Computed values

Ag2AuAlF6 (space group C2/m, no. 12), at 300 K; r2SCAN meta-GGA; frequency below which heat is carried (50%) 40 cm-1; frequency below which heat is carried (90%) 213 cm-1
cubic Sc2O3 (space group Ia-3), at 300 K; r2SCAN meta-GGA; frequency below which heat is carried (50%) 82 cm-1; frequency below which heat is carried (90%) 210 cm-1
Ho3ScO6 (space group R-3), at 300 K; r2SCAN meta-GGA; frequency below which heat is carried (50%) 55 cm-1; frequency below which heat is carried (90%) 105 cm-1
K2PtAs2 (space group Cmcm, no. 63), at 300 K; r2SCAN+rVV10; frequency below which heat is carried (50%) 21 cm-1; frequency below which heat is carried (90%) 96 cm-1
EuPS3 (space group P2_1/c, no. 14), at 600 K; r2SCAN meta-GGA; frequency below which heat is carried (50%) 27 cm-1; frequency below which heat is carried (90%) 53 cm-1
GaAl2P3 (space group Cc, no. 9), at 300 K; r2SCAN meta-GGA; frequency below which heat is carried (50%) 60 cm-1; frequency below which heat is carried (90%) 160 cm-1
Cu2BeSiS4 (space group I-42m, no. 121), at 600 K; r2SCAN meta-GGA; frequency below which heat is carried (50%) 51 cm-1; frequency below which heat is carried (90%) 163 cm-1
CuRhGeS4 (space group Imma, no. 74), at 600 K; r2SCAN meta-GGA; frequency below which heat is carried (50%) 52 cm-1; frequency below which heat is carried (90%) 127 cm-1
YMg2Cr3S8 (space group R-3m, no. 166), at 300 K; r2SCAN meta-GGA; frequency below which heat is carried (50%) 54 cm-1; frequency below which heat is carried (90%) 160 cm-1
Y(CN2)F (space group Cmcm, no. 63), at 300 K; r2SCAN meta-GGA; frequency below which heat is carried (50%) 90 cm-1; frequency below which heat is carried (90%) 242 cm-1
TiMnIrGe (space group F-43m, no. 216), at 300 K; r2SCAN meta-GGA; frequency below which heat is carried (50%) 87 cm-1; frequency below which heat is carried (90%) 201 cm-1
LaCrSeO6 (space group P-31c, no. 163), at 300 K; r2SCAN+U; frequency below which heat is carried (50%) 79 cm-1; frequency below which heat is carried (90%) 320 cm-1